DFT results

## CaRuInGe2 in P42/mmc
r2SCAN results
unit cell volume (Z = 8): 802.8 Å³

## LaLuCu2O2Te2 in P4mm
r2SCAN results
unit cell volume (8 atoms): 153.9 Å³

## ScGaN2 in C2/m
PET-MAD-S 1.6 (machine-learned potential) results
unit cell volume: 166.8 Å³
number of atoms in the cell: 16
volume per atom: 10.42 Å³

## B16 Co7 Sc11 Ti1 in P6/mmm, no. 191
r2SCAN results
unit cell volume: 400.8 Å³
number of formula units Z: 1

## Nb in Fm-3m
PBE results
unit cell volume: 74.74 Å³
number of atoms in the cell: 4

## Hf2 Mg1 Zr2 in Cmcm, no. 63
r2SCAN results
unit cell volume (Z = 4): 454.6 Å³

## Ga2 S1 Se1 in P-6m2, no. 187
PBE+D3(BJ) results
unit cell volume (8 atoms): 183.8 Å³

## orthorhombic NdFeO3
PBE0 results
unit cell volume: 237.0 Å³
number of atoms in the cell: 20
volume per atom: 11.85 Å³

## Nb1 Ta1 W6 in Amm2, no. 38
PBEsol results
remark: doubtful: it relaxed to a cell whose proportions differ from the given one's by over 8%
unit cell volume: 771.3 Å³
number of atoms in the cell: 48

## H2 N1 Na1 in P21/m, no. 11
SG4 results
unit cell volume: 75.64 Å³
number of formula units Z: 2
volume per atom: 9.454 Å³

## Ruddlesden-Popper Sr2TiO4 in I4/mmm
B3LYP results
unit cell volume: 193.9 Å³
number of formula units Z: 2
volume per atom: 13.85 Å³

## In1 Ru1 Sc1 Ti1 in P4mm, no. 99
SCAN results
unit cell volume: 71.57 Å³
number of formula units Z: 1

## As4 Cs1 Hf2 Te4 Zr4 in P2/m, no. 10
r2SCAN results
unit cell volume: 423.4 Å³
number of atoms in the cell: 15

## Al5 Au1 Mo1 Ta1 in Pmm2, no. 25
PBEsol results
unit cell volume (Z = 1): 123.3 Å³
volume per atom: 15.41 Å³

## Pt4CuAl3 in P4/mmm
MACE-MPA-0 (machine-learned potential) results
unit cell volume (Z = 1): 115.7 Å³

## antiferrodistortive SrTiO3
PBEsol results
unit cell volume: 236.1 Å³
number of formula units Z: 4

## Rb3B3C12N3H2 in P321, no. 150
r2SCAN results
unit cell volume (23 atoms): 308.7 Å³

## P1 W3 in I-42m, no. 121
PBEsol results
unit cell volume (Z = 8): 460.8 Å³

## Sc6As2PSe3 in C2/m
r2SCAN results
unit cell volume (24 atoms): 485.3 Å³

## NaCl-type MgTe
r2SCAN+rVV10 results
unit cell volume (Z = 4): 208.1 Å³

## Al1 N3 Sc2 in C2/m, no. 12
PBEsol results
unit cell volume: 248.1 Å³
number of atoms in the cell: 24
volume per atom: 10.34 Å³

## As3 Ba8 Br4 Sb1 in R-3m, no. 166
r2SCAN+rVV10 results
unit cell volume (hexagonal axes, 48 atoms): 1872 Å³

## Ba2 In1 Se5 Sm1 in Cmc21, no. 36
r2SCAN results
unit cell volume: 1112 Å³
number of atoms in the cell: 36

## Er1 K1 P2 S7 in P21/c, no. 14
r2SCAN results
unit cell volume (44 atoms): 1061 Å³

## Sb2Te2O7 in C2/m
PBEsol results
unit cell volume (Z = 2): 343.3 Å³

## BaPbTi2O6 in P4/mmm
PBE results
unit cell volume: 128.1 Å³
number of atoms in the cell: 10

## Pt3Hg3Mg2 in Pm
PBE results
unit cell volume (Z = 1): 154.9 Å³
volume per atom: 19.37 Å³

## Ca1 O12 Tl4 U3 in Im-3m, no. 229
r2SCAN results
unit cell volume: 651.6 Å³
number of atoms in the cell: 40

## Ga1 S2 Y3 in C2/m, no. 12
HSE06 results
unit cell volume: 543.8 Å³
number of formula units Z: 4

## Au1 Ga1 S2 in P3m1, no. 156
r2SCAN+D3(BJ) results
unit cell volume (Z = 2): 176.5 Å³

## cinnabar-type HgSe
r2SCAN results
unit cell volume: 167.0 Å³
number of formula units Z: 3
volume per atom: 27.84 Å³

## Ga1 S1 in P63mc, no. 186
LDA results
unit cell volume (Z = 8): 329.7 Å³